SevenNet-l3i5 (machine-learned potential) run on Pb4CdSeTe4 [I4/mmm] finished: elastic modulus C44 = 9.60 GPa, ν_VRH = 0.256, longitudinal acoustic velocity (polycrystalline average) = 2.737 km s⁻¹, v_t (polycrystal) = 1.568 km s⁻¹, Debye temperature from elastic constants = 160.7 K
PET-MAD-S 1.6 (machine-learned potential) run on rhombohedral Hf4N3 [R-3m, No. 166] finished: elastic modulus C44 = 143.4 GPa, ν_VRH = 0.237, longitudinal acoustic velocity (polycrystalline average) = 5.196 km s⁻¹, v_t (polycrystal) = 3.052 km s⁻¹, Debye temperature from elastic constants = 426.5 K
PET-MAD-S 1.6 (machine-learned potential) run on hexagonal CuP2Ta6 [P-62m, No. 189] (remark: doubtful: the cell is unstable against strain in DFT) finished: elastic modulus C44 = 103.9 GPa, ν_VRH = 0.299, longitudinal acoustic velocity (polycrystalline average) = 4.859 km s⁻¹, v_t (polycrystal) = 2.601 km s⁻¹, Debye temperature from elastic constants = 344.6 K
PET-MAD-S 1.6 (machine-learned potential) run on rhombohedral AlAs3BiGa3 [R3m, No. 160] finished: elastic modulus C44 = 32.28 GPa, ν_VRH = 0.249, longitudinal acoustic velocity (polycrystalline average) = 4.322 km s⁻¹, v_t (polycrystal) = 2.498 km s⁻¹, Debye temperature from elastic constants = 282.5 K
hybrid DFT (HSE06) run on cubic CuIrRhSi [F-43m, No. 216] finished: elastic modulus C44 = 98.18 GPa, ν_VRH = 0.338, longitudinal acoustic velocity (polycrystalline average) = 5.583 km s⁻¹, v_t (polycrystal) = 2.764 km s⁻¹, Debye temperature from elastic constants = 398.0 K
PET-MAD-S 1.6 (machine-learned potential) run on rhombohedral ordered Hg0.5Cd0.5S0.5Se0.5 [R3m, No. 160] finished: elastic modulus C44 = 12.30 GPa, ν_VRH = 0.371, longitudinal acoustic velocity (polycrystalline average) = 3.306 km s⁻¹, v_t (polycrystal) = 1.497 km s⁻¹, Debye temperature from elastic constants = 166.5 K
hybrid DFT (HSE06) run on BaPtTe [I41md] finished: elastic modulus C44 = 21.02 GPa, ν_VRH = 0.317, longitudinal acoustic velocity (polycrystalline average) = 3.385 km s⁻¹, v_t (polycrystal) = 1.752 km s⁻¹, Debye temperature from elastic constants = 190.2 K
MACE-MPA-0 (machine-learned potential) run on rhombohedral Cu2NiSn4 [R-3m, No. 166] finished: elastic modulus C44 = 32.92 GPa, ν_VRH = 0.332, longitudinal acoustic velocity (polycrystalline average) = 3.718 km s⁻¹, v_t (polycrystal) = 1.865 km s⁻¹, Debye temperature from elastic constants = 228.9 K
MACE-MPA-0 (machine-learned potential) run on tetragonal ordered CuS0.5Te0.5 [P-4m2, No. 115] finished: elastic modulus C44 = 24.77 GPa, ν_VRH = 0.384, longitudinal acoustic velocity (polycrystalline average) = 3.816 km s⁻¹, v_t (polycrystal) = 1.654 km s⁻¹, Debye temperature from elastic constants = 200.5 K
PET-OMAD-S (machine-learned potential) run on rhombohedral GeMg2Se6Ti [R3, No. 146] finished: elastic modulus C44 = 19.60 GPa, ν_VRH = 0.345, longitudinal acoustic velocity (polycrystalline average) = 4.292 km s⁻¹, v_t (polycrystal) = 2.089 km s⁻¹, Debye temperature from elastic constants = 249.2 K
SevenNet-l3i5 (machine-learned potential) run on trigonal OSc2 [P-3m1, No. 164] finished: elastic modulus C44 = 67.48 GPa, ν_VRH = 0.246, longitudinal acoustic velocity (polycrystalline average) = 7.023 km s⁻¹, v_t (polycrystal) = 4.075 km s⁻¹, Debye temperature from elastic constants = 544.2 K
PET-OMat-S (machine-learned potential) run on Ag3NbS3Se [R3m] finished: elastic modulus C44 = 16.55 GPa, ν_VRH = 0.284, longitudinal acoustic velocity (polycrystalline average) = 3.038 km s⁻¹, v_t (polycrystal) = 1.669 km s⁻¹, Debye temperature from elastic constants = 181.2 K